[r²SCAN+rVV10] HfTaTe4 (space group C2/m, no. 12): energy above the convex hull = 45 meV/atom, energy of cohesion = 4.83 eV/atom, DOS at EF = 0.45 per eV per atom, unrenormalized Sommerfeld coefficient γ0 = 6.36 mJ/(mol K²), ρ_calc = 8.35 g cm⁻³, formation energy E_f calculated with spin–orbit coupling (SOC) = -0.656 eV/atom
[PBEsol+DMFT] Mo2GeSi3 (space group P4/mmm): Sommerfeld parameter γ = 1.014 mJ/(mol K²)
[r2SCAN meta-GGA] Sr2Rh4PtSn3 (space group P-4m2, no. 115): energy above the convex hull = 66 meV/atom, energy of cohesion = 4.69 eV/atom, DOS at EF = 0.36 per eV per atom, unrenormalized Sommerfeld coefficient γ0 = 8.6 mJ/(mol K²), ρ_calc = 8.81 g cm⁻³, formation energy E_f calculated with spin–orbit coupling (SOC) = -0.600 eV/atom
[r2SCAN meta-GGA] YZnSn2 (space group P4/nmm, no. 129): energy above the convex hull = 32 meV/atom, energy of cohesion = 3.51 eV/atom, DOS at EF = 0.39 per eV per atom, unrenormalized Sommerfeld coefficient γ0 = 3.72 mJ/(mol K²), ρ_calc = 7.00 g cm⁻³, formation energy E_f calculated with spin–orbit coupling (SOC) = -0.483 eV/atom
[PET-MAD, harmonic, at constant volume, on a structure that the potential relaxed and DFT didn't] La2AlSe5 (space group Cm, no. 8): constant-volume heat capacity CV at 298 K (MLIP, harmonic approximation) = 189.6 J/(mol K)
[r²SCAN+U] AuCr3O8 (space group C2/m, no. 12): 50 K vibrational entropy = 35 J/(mol K), 100 K vibrational entropy = 84 J/(mol K), 200 K vibrational entropy = 179 J/(mol K), 298 K vibrational entropy = 257 J/(mol K), 600 K vibrational entropy = 428 J/(mol K), 1000 K vibrational entropy = 571 J/(mol K)
[r²SCAN+rVV10] MnC12N4H8Se2Cl2 (space group P-1, no. 2): constant-volume heat capacity (Cv, 50 K) = 84 J/(mol K), constant-volume heat capacity (Cv, 100 K) = 157 J/(mol K), constant-volume heat capacity (Cv, 200 K) = 252 J/(mol K), constant-volume heat capacity (Cv, 298 K) = 331 J/(mol K), constant-volume heat capacity (Cv, 600 K) = 499 J/(mol K), constant-volume heat capacity (Cv, 1000 K) = 600 J/(mol K)
[r2SCAN meta-GGA] CePd6Bi (space group P4/mmm, no. 123): energy above the convex hull = 21 meV/atom, energy of cohesion = 4.38 eV/atom, DOS at EF = 0.48 per eV per atom, unrenormalized Sommerfeld coefficient γ0 = 9.04 mJ/(mol K²), ρ_calc = 11.76 g cm⁻³, formation energy E_f calculated with spin–orbit coupling (SOC) = -0.500 eV/atom
[PBEsol+DMFT] CoGe (space group P63/mmc): Sommerfeld parameter γ = 3.448 mJ/(mol K²)
[r²SCAN+rVV10] PtTeCl (space group P42/mmc): energy above the convex hull = 0.0 meV/atom, energy of cohesion = 3.89 eV/atom, DOS at EF = 0.25 per eV per atom, unrenormalized Sommerfeld coefficient γ0 = 1.77 mJ/(mol K²), ρ_calc = 7.72 g cm⁻³, formation energy E_f calculated with spin–orbit coupling (SOC) = -0.545 eV/atom
[PBEsol+DMFT] Ni5Al (space group Cmmm, no. 65): Sommerfeld parameter γ = 43.482 mJ/(mol K²)
[r²SCAN+rVV10] Y6AgTe3Se2 (space group C2/m, no. 12): energy above the convex hull = 24 meV/atom, energy of cohesion = 5.04 eV/atom, DOS at EF = 0.40 per eV per atom, unrenormalized Sommerfeld coefficient γ0 = 11.4 mJ/(mol K²), ρ_calc = 6.10 g cm⁻³, formation energy E_f calculated with spin–orbit coupling (SOC) = -1.521 eV/atom
[r2SCAN meta-GGA] Ca2LaGeN (space group P4/mmm, no. 123): energy above the convex hull = 0.0 meV/atom, energy of cohesion = 4.43 eV/atom, DOS at EF = 0.02 per eV per atom, unrenormalized Sommerfeld coefficient γ0 = 0.25 mJ/(mol K²), ρ_calc = 4.39 g cm⁻³
[r²SCAN+rVV10] amorphous Ge–Te–Se (15 at.% Ge, 10 at.% Te and 75 at.% Se) (remark: a learned potential made the glass): vibrational entropy at 300 K = 5.18 k_B per atom, zero-point energy (ZPE) = 25.5 meV/atom
[r2SCAN meta-GGA] Ni5GeP (space group P4/mmm, no. 123): energy above the convex hull = 0.0 meV/atom, energy of cohesion = 4.76 eV/atom, DOS at EF = 0.59 per eV per atom, unrenormalized Sommerfeld coefficient γ0 = 9.73 mJ/(mol K²), ρ_calc = 8.36 g cm⁻³
[r2SCAN meta-GGA] In4SnBi (space group Pmmn): energy of cohesion = 2.46 eV/atom, DOS at EF = 0.46 per eV per atom, unrenormalized Sommerfeld coefficient γ0 = 6.48 mJ/(mol K²), ρ_calc = 7.81 g cm⁻³, formation energy E_f calculated with spin–orbit coupling (SOC) = 0.062 eV/atom
[r2SCAN meta-GGA] CoIr2Ge4 (space group C2/m): energy above the convex hull = 61 meV/atom, energy of cohesion = 5.12 eV/atom, DOS at EF = 0.46 per eV per atom, unrenormalized Sommerfeld coefficient γ0 = 7.49 mJ/(mol K²), ρ_calc = 10.68 g cm⁻³, formation energy E_f calculated with spin–orbit coupling (SOC) = -0.186 eV/atom
[r2SCAN meta-GGA] NaCu(SO4)F (space group C2/c, no. 15): constant-volume heat capacity (Cv, 50 K) = 32.8 J/(mol K), constant-volume heat capacity (Cv, 100 K) = 72.0 J/(mol K), constant-volume heat capacity (Cv, 200 K) = 116.0 J/(mol K), constant-volume heat capacity (Cv, 298 K) = 141.6 J/(mol K), constant-volume heat capacity (Cv, 600 K) = 176.8 J/(mol K), constant-volume heat capacity (Cv, 1000 K) = 190.4 J/(mol K)
[PBEsol+DMFT] CaNi3ZnAl (space group P2/m, no. 10), -1.5% uniaxial deformation along [100]: Sommerfeld parameter γ = 9.012 mJ/(mol K²)
[DFT (PBEsol)] LaRhH6 (space group R-3m, no. 166): minimum optical phonon frequency ω_min at the Γ point (imaginary modes negative) = 84.90 1/cm, average linear CTE at room temperature = 15.56 ppm/K, linear thermal expansion coefficient perpendicular to the c axis at room temperature = 17.52 ppm/K, c-axis coefficient of thermal expansion (CTE) at room temperature = 11.63 ppm/K, Grüneisen parameter at room temperature = 1.536, Cp at room temperature = 93.60 J/(mol K)
[PBEsol+DMFT] TiCo7 (space group P-6m2): Sommerfeld parameter γ = 55.504 mJ/(mol K²)
[r2SCAN meta-GGA] ScMn3Pt4 (space group Pmma, no. 51): energy above the convex hull = 40 meV/atom, energy of cohesion = 5.42 eV/atom, DOS at EF = 0.39 per eV per atom, unrenormalized Sommerfeld coefficient γ0 = 7.36 mJ/(mol K²), ρ_calc = 13.25 g cm⁻³, formation energy E_f calculated with spin–orbit coupling (SOC) = -0.839 eV/atom
[PBEsol+DMFT] Zr3TiTa2Ge4 (space group Amm2, no. 38): Sommerfeld parameter γ = 10.33 mJ/(mol K²)
[a learned potential, harmonic, on a structure that the potential relaxed and DFT didn't] BaMn2Sn2 (space group I4/mmm, no. 139): ω_upper/ω_lower of the lowest phonon gap (MLIP, 1 if none) = 1.1, zero-point energy from a machine-learned potential = 21.9 meV/atom, vibrational contribution to the entropy at T = 298 K (ML potential) = 209.5 J/(mol K)
[r2SCAN meta-GGA] La2Mo2Ge2C (space group C2/m, no. 12): energy above the convex hull = 29 meV/atom, energy of cohesion = 5.49 eV/atom, DOS at EF = 0.28 per eV per atom, unrenormalized Sommerfeld coefficient γ0 = 4.55 mJ/(mol K²), ρ_calc = 7.39 g cm⁻³
[r2SCAN meta-GGA] Eu2TlIn3 (space group P3m1, no. 156): energy above the convex hull = 4 meV/atom, energy of cohesion = 2.86 eV/atom, DOS at EF = 0.16 per eV per atom, unrenormalized Sommerfeld coefficient γ0 = 2.28 mJ/(mol K²), ρ_calc = 8.26 g cm⁻³, formation energy E_f calculated with spin–orbit coupling (SOC) = -0.609 eV/atom
[r2SCAN meta-GGA] Y2NbPt9 (space group P4/mmm, no. 123): energy above the convex hull = 0.0 meV/atom, energy of cohesion = 6.44 eV/atom, DOS at EF = 0.31 per eV per atom, unrenormalized Sommerfeld coefficient γ0 = 8.6 mJ/(mol K²), ρ_calc = 16.82 g cm⁻³, formation energy E_f calculated with spin–orbit coupling (SOC) = -0.923 eV/atom
[r2SCAN meta-GGA] HfZrO4 (HZO) (space group P-1, no. 2): mean atomic volume Vat (T = 300 K) = 11.77 Å³/atom, mass density at room temperature = 7.84 g cm⁻³, static-lattice bulk modulus = 188 GPa, K(T = 0 K) = 191 GPa, K(T = 300 K) = 193 GPa, Cp(300 K) = 114.0 J/(mol K)
[PBEsol+DMFT] Zr3Ti3CN2 (space group P31m): Sommerfeld parameter γ = 34.056 mJ/(mol K²)
[r²SCAN+U] Ni2GaO2(BO3) (space group Pbam): constant-volume heat capacity (Cv, 50 K) = 12.6 J/(mol K), constant-volume heat capacity (Cv, 100 K) = 51.3 J/(mol K), constant-volume heat capacity (Cv, 200 K) = 117.0 J/(mol K), constant-volume heat capacity (Cv, 298 K) = 153.9 J/(mol K), constant-volume heat capacity (Cv, 600 K) = 198.0 J/(mol K), constant-volume heat capacity (Cv, 1000 K) = 214.2 J/(mol K)
[r²SCAN+rVV10] BaSrAgSb (space group F-43m, no. 216): constant-volume heat capacity (Cv, 50 K) = 66.8 J/(mol K), constant-volume heat capacity (Cv, 100 K) = 89.2 J/(mol K), constant-volume heat capacity (Cv, 200 K) = 96.8 J/(mol K), constant-volume heat capacity (Cv, 298 K) = 98.4 J/(mol K), constant-volume heat capacity (Cv, 600 K) = 99.6 J/(mol K), constant-volume heat capacity (Cv, 1000 K) = 99.6 J/(mol K)
[PBEsol+DMFT] RuSe4 (space group C2/m, no. 12): Sommerfeld parameter γ = 2.750 mJ/(mol K²)